PBE0 gives monoclinic Rb4Ge(P2S6)2 [C2/c] a conventional cell volume of 2528 Å³ and a number of atoms in the cell of 84.
HSE gives tetragonal Ti6Ni4InGa [I4/mmm] a unit-cell volume of 353.0 Å³ and a number of formula units Z of 2.
r2SCAN+U predicts that tetragonal Mn2MoO6 [P4_2/mnm] has a unit cell volume of 186.1 Å³ and a number of atoms in the cell of 18.
r2SCAN+rVV10 gives triclinic ordered ReSe0.75S1.25 [P1] a cell volume V of 233.3 Å³ and a number of atoms in the cell of 12.
BEEF-vdW predicts that trigonal CaZn2N2 [P-3m1] has a unit cell volume of 64.05 Å³ and a number of atoms in the cell of 5.
GGA-PBE predicts that trigonal Sn3C3Si2 [P3m1] has a cell volume of 133.1 Å³ and a number of atoms in the cell of 8.
HSE predicts that tetragonal Y2Cu2In [P4/mbm] has a unit-cell volume of 214.8 Å³ and a number of formula units Z of 2.
r2SCAN+rVV10 gives rhombohedral RbNpSeS [R3m] a conventional cell volume (hexagonal axes, Z = 3) of 365.2 Å³.
r²SCAN predicts that monoclinic Sr2BaCd3Pb2Te8 [C2/m] has a unit cell volume (32 atoms) of 1099 Å³.
PET-OMat-S (machine-learned potential) gives HgZn6S7 [R3m] a conventional cell volume (hexagonal axes, 42 atoms) of 884.9 Å³.
r²SCAN gives orthorhombic Zr2MnIr2NiAl2 [Fmm2] a conventional cell volume of 954.7 Å³ and a number of formula units Z of 8.
HSE12s predicts that tetragonal Sr4ZnMg [P4/mmm] has a cell volume V of 248.6 Å³, a number of formula units Z of 1 and a volume per atom of 41.44 Å³.
r²SCAN gives L12 Co3Pt a unit-cell volume of 48.76 Å³, a number of formula units Z of 1 and a volume per atom of 12.19 Å³.
SevenNet-0 (machine-learned potential) predicts that rhombohedral LiTiO2 [R3m] has a conventional cell volume (hexagonal axes, Z = 3) of 115.1 Å³.
GGA-PBEsol predicts that BiTeF [P63mc] has a volume of the conventional unit cell of 159.7 Å³ and a number of formula units Z of 2.
GGA-PBEsol gives orthorhombic SrCaBeP2 [Cmc2_1] a volume of the conventional unit cell (Z = 4) of 424.7 Å³.
r²SCAN gives trigonal MgZn5Te6 [P3m1] a unit cell volume (12 atoms) of 352.9 Å³.
r²SCAN predicts that double perovskite Sr2YBiO6 has a cell volume of 297.2 Å³ and a number of formula units Z of 2.
GGA-PBEsol predicts that tetragonal PdCoIn4 [P4/mmm] has a cell volume V (Z = 1) of 121.0 Å³.
GGA-PBEsol gives orthorhombic In2TeS [Pmn2_1] a cell volume V of 218.9 Å³ and a number of formula units Z of 2.
GGA-PBEsol predicts that triclinic In5SnAs3Te [P1] has a unit-cell volume of 310.8 Å³ and a number of atoms in the cell of 10.
r²SCAN gives MgTlInZnF6 [F-43m] a unit cell volume (40 atoms) of 550.1 Å³ and a volume per atom of 13.75 Å³.
PET-OMat-S (machine-learned potential) predicts that orthorhombic TiVSi4 [Amm2] has a unit cell volume (12 atoms) of 164.8 Å³ and a volume per atom of 13.73 Å³.
HSE predicts that Heusler TiRu2Al [Fm-3m] has a volume of the conventional unit cell of 219.1 Å³, a number of atoms in the cell of 16 and a volume per atom of 13.70 Å³.
GGA-PBE predicts that PdPb2 [I4/mcm] has a unit-cell volume (Z = 4) of 292.5 Å³.
MS0 predicts that monoclinic Ti4Si2SnPb [P2/m] has a conventional cell volume of 151.8 Å³ and a number of formula units Z of 1.
HSE predicts that orthorhombic Y2ScIrAl3Sn2 [Amm2] has a volume of the conventional unit cell of 376.8 Å³ and a number of formula units Z of 2.
r²SCAN gives tetragonal TaSiS [P4/nmm] a cell volume V of 104.6 Å³ and a number of atoms in the cell of 6.
r2SCAN+D3(BJ) predicts that monoclinic GaSBr [C2/m] has a cell volume (Z = 4) of 313.3 Å³ and a volume per atom of 26.10 Å³.
HSE06+D3 predicts that rhombohedral Sm2Mg2NiCuBi4 [R3m] has a unit-cell volume (hexagonal axes) of 722.7 Å³, a number of atoms in the cell of 30 and a volume per atom of 24.09 Å³.
GGA-PBE predicts that Pb2GeSn [P3m1] has a conventional cell volume (8 atoms) of 290.1 Å³.
r2SCAN+rVV10 gives Cs2SnP2 [Ibam] a conventional cell volume (20 atoms) of 733.0 Å³.